Calculated properties

formula; space group; case; functional; remark; result; lab value
triclinic Na2CuHgF8; P-1; -; r2SCAN shifted to the HSE06 gap; -; "real part of the refractive index at 589 nm with the electric field 47° off the b axis 1.44; refractive index n at 38° from [100] (λ = 589 nm) 1.90; refractive index at 589 nm in another direction 47° from the b axis 1.93"; -
tetragonal Ba2Ni4Ga3Sn; P-4m2; -; r²SCAN; -; "average Bader charge of Ba 1.20 e; average Bader charge of Ni -0.52 e; average Bader charge of Ga -0.11 e; average Bader charge of Sn -0.01 e"; -
rhombohedral Rb4LiNp3S8; R-3m; -; r2SCAN+rVV10; -; "abs(m_spin) on Np (SOC) 3.04 μ_B; total spin moment (SOC included) 9.59 μB per formula unit"; -
orthorhombic Ca2MgAs2; Cmc2_1; point defect Nd_Ca, under growth conditions most conducive to the defect, on the 4a site at (0, 0.2, 0.34); r2SCAN+rVV10 with HSE06 band edges; -; "formation energy in the +1 charge state with the Fermi level at the valence band maximum -0.67 eV; formation energy in the 0 charge state with the Fermi level at the valence band maximum 1.19 eV; formation energy in the -1 charge state with the Fermi level at the valence band maximum 3.42 eV; formation energy in the -2 charge state with the Fermi level at the valence band maximum 5.67 eV"; -
orthorhombic Ti2Pt3Ag; Pmmm; -; r²SCAN; -; theoretical bandgap 0.00 eV; -
Fe2PtCoNi4; P4/mmm; -; HSE; -; theoretical bandgap 0.00 eV; -
tetragonal Mg2Pt9Ge; P4/mmm; -; r²SCAN; -; bulk modulus 214 GPa; -
trigonal BaAlP2O8; P-3m1; neutral point defect V_O (4-fold site), 36-atom simulation cell; mBEEF; -; density of states within about 0.4 eV of the Fermi energy 0.410 states/eV per atom; -
tetragonal strontium molybdate; -; -; r²SCAN; -; ΔHf -2.78 eV/atom; formation enthalpy = -370 kcal/mol (298 K)
orthorhombic Ti5Pt3; Cmmm; -; MACE-MPA-0 (machine-learned potential); -; bulk modulus 169 GPa; -
sulvanite-type Cu3NbTe4; -; -; r2SCAN+rVV10 and r2SCAN; -; "electron Fröhlich coupling constant 0.113; electron-polaron binding energy Eb 2.0 meV; electron polaron effective mass 1.0 m_0; hole Fröhlich coupling constant 0.077; hole-polaron binding energy Eb 1.3 meV; h⁺ polaron eff. mass 0.54 m_0"; -
tetragonal MgIr3Ga2; P4/mmm; -; r²SCAN; -; "free-carrier plasma frequency 5.89 eV; rms electron group velocity at EF 10.7 ×10⁵ m/s; product of resistivity and mean free path 15.5 ×10⁻¹⁶ Ω m²; ħω_p,min 5.18 eV; highest plasma frequency ωp in any direction 6.22 eV; figure of merit ρλ along the optimal transport axis 13.7 ×10⁻¹⁶ Ω m²"; -
orthorhombic MnCoB(103); Fmmm; -; r²SCAN; -; specific surface energy 2.44 J m⁻²; -
tetragonal CaRuRhSi2; I-4m2; -; r²SCAN; -; "bare conduction-electron plasma energy Ep 4.04 eV; lowest principal unscreened plasma frequency 3.71 eV; lowest bulk plasmon energy 14.75 eV; solar energy absorption of an opaque layer 49 %; visible transmittance T_vis at a film thickness of 10 nm 29 %; spectral width of the hyperbolic regime 0.00 eV"; -
K3Ca2US6; C2/m; -; r2SCAN+rVV10; -; "abs(m_spin) on U (SOC) 1.10 μ_B; total spin moment (SOC included) 0.93 μB per formula unit"; -
non-crystalline Si0.87Mg0.13O1.87; -; -; r2SCAN+rVV10; "a learned potential made the glass; the cells have voids; this method failed its lab check; its conductivities tend to be low"; "kAF (T = 300 K) 0.910 W/m·K; thermal diffusivity α at room temperature 0.535 mm²/s"; -
cubic Y4Bi3; I-43d; neutral point defect Bi_i, 28-atom simulation cell; r²SCAN; -; displacement d_max of the most displaced host atom 1.369 angstrom; -
ZrIrAl; Pnma; -; r²SCAN; -; "average Bader charge of Zr 1.67 e; average Bader charge of Ir -3.44 e; average Bader charge of Al 1.77 e"; -
In0.125Al0.875As0.625Sb0.375/InxAl1−xAs (x = 0.4375) on a (001) InP substrate; -; -; HSE06 + SOC; -; "conduction band lineup (In0.4375Al0.5625As measured from In0.125Al0.875As0.625Sb0.375) -0.355 eV; valence band lineup (In0.125Al0.875As0.625Sb0.375 measured from In0.4375Al0.5625As) 0.295 eV; theoretical energy gap of In0.125Al0.875As0.625Sb0.375 1.588 eV; theoretical energy gap of In0.4375Al0.5625As 1.528 eV"; -
orthorhombic CdHgSTe; Pmm2; -; GGA-PBEsol; -; softest optical mode frequency at q = 0 (negative if unstable) 24.30 1/cm; -
La8As4P3S; R-3m; -; r2SCAN+rVV10; -; bulk modulus 76 GPa; -
rhombohedral Ca4PuZr3N8; R-3m; -; r²SCAN; -; total magnetic moment per atom 0.25 μ_B/atom; -
monoclinic La2CuTe4; P2_1/m; -; r2SCAN+rVV10; -; density of states at the Fermi level with spin-orbit coupling 0.12 per eV per atom; -
α-quartz silica; -; point defect V_Si; HSE; -; magnetic moment (q = 0) 0 μ_B; -
tetragonal Sr2CaCu2O4Cl2; I4/mmm; -; r²SCAN; -; "energy above the convex hull 4 meV atom⁻¹; energy of cohesion 4.74 eV/atom; mass per unit volume 4.67 g/cm³"; -
scheelite-type europium(II) molybdate; -; T = 600 K; r²SCAN; -; "phonon frequency below which 50% of the heat is carried 57 1/cm; phonon frequency below which 90% of the heat is carried 269 1/cm"; -
PtCuAu6; P4/mmm; -; r²SCAN; -; DOS at EF 0.29 per eV per atom; -
MgHgMn2Te4; R3m; -; r²SCAN; not the ground state; volume 33.4 Å3/atom; -
WSi2 deposited on Si(110), with Be segregation; -; -; r2SCAN with HSE06 band edges; this method failed its lab check; "Ec − EF at the interface 0.59 eV; EF − Ev at the interface 0.53 eV"; -
monoclinic Ba2TiOF6; Cc; -; r2SCAN+U+rVV10; -; ΔHf -3.90 eV/atom; -
trigonal SrAgPdF6; P-31c; -; r²SCAN; -; volume 15.0 Å3/atom; -
monoclinic hafnium oxide; -; point defect N_i; PBE0; N_i can rearrange into a lower defect; "(3+/2+) CTL above the VBM 1.31 eV; (2+/+) CTL above the VBM 2.38 eV; (+/0) CTL above the VBM 2.89 eV; (0/-) CTL above the VBM 2.96 eV"; -